Calculated properties

## MgY2SnO6 [R-3]
r2SCAN+D3(BJ) results
average volume per atom: 12.3 Å3/atom

## Zn3CdS4 [P-43m]
WC results
remark: doubtful: it includes the strain energy of another functional's geometry
alloy formation enthalpy from the F-43m parent compounds ZnS and CdS: 14.91 meV atom⁻¹

## LaAg4Sn [F-43m]
DFT (r2SCAN) results
remark: elastically unstable
ρ: 8.85 g/cm3

## LaAgMo2O8 [I-4], at 600 K
DFT (r2SCAN) results
third-order force as a percentage of the second-order force for classical thermal displacements: 21
100 × τ_4ph⁻¹/τ_total⁻¹ for heat-carrying modes: 24
coherence contribution to lattice thermal conductivity in percent: 46

## cubic Ti3Sb
DFT (r2SCAN) results
modulus of the Ti atomic spin moment with SO coupling: 0.58 Bohr magnetons
total spin magnetization with SOC: 2.53 μB per formula unit

## Bi8Ti16O43 [P1]
DFT (r2SCAN) results
average volume per atom: 12.5 Å3/atom

## Ag2GaAl3 [P63/mmc]
DFT (r2SCAN) results
number of electrons in occupied 3p states per Al atom: 2.2
occupied Al 3p band center relative to the Fermi level: -4.25 eV

## ScNiRhAu [Pmmm]
DFT (r2SCAN) results
ρλ along the worst axis: 13.4 ×10⁻¹⁶ Ω m²
transport spin polarisation: -10 %

## AuInSn [R3m]
MS-PBEl results
DOS within ~0.2 eV of EF: 0.428 states/eV per atom

## TlHgIrCl6 [P312]
r2SCAN+rVV10 results
number of electrons in occupied 6s states per Tl atom: 2.0
barycentre of the filled part of the Tl 6s band referenced to the valence band edge Ev: -3.70 eV
number of electrons in occupied 6p states per Tl atom: 0.7
number of electrons in occupied 5d states per Hg atom: 10
barycentre of the filled part of the Hg 5d band referenced to the valence band edge Ev: -6.08 eV
number of electrons in occupied 5d states per Ir atom: 7.4

## Mo3Ga8 [C2/m]
DFT (r2SCAN) results
solar absorptance of an opaque sample: 50 %
luminous transmittance of a 10 nm thick film: 17 %
width of the photon-energy range with hyperbolic dispersion: 0.00 eV
average interband contribution to Im(ε) in the 800–2500 nm range: 11

## Ge4Sn2S4TeSe [Cm], -1.5% biaxial strain in the (001) plane
DFT-PBEsol results
strain energy: 3.577 meV atom⁻¹
direction-averaged in-plane stress σip (positive for tension): -1.784 GPa